First-principles data

We ran r2SCAN on Sr$_{2}$Pd$_{4}$CuP$_{3}$ [P$\bar{4}$m2] and found that its average QTAIM charge of Sr is 1.41 e, its average QTAIM charge of Pd is -0.34 e, its average QTAIM charge of Cu is 0.08 e and its average QTAIM charge of P is -0.51 e.